{"compound": "HfZrO₄", "space_group": "Pc", "system": "Sc_Hf-La_Hf, alloy in an ordered configuration", "method": "hybrid DFT (HSE06)", "remark": "the host may rearrange around La_Hf–Sc_Hf(+1); the host may rearrange around La_Hf(+1)", "binding energy of the complex (energy cost of separating the pair) for La_Hf[+1] + Sc_Hf[0] ⇌ (La_Hf-Sc_Hf)[+1] [eV]": 0.99}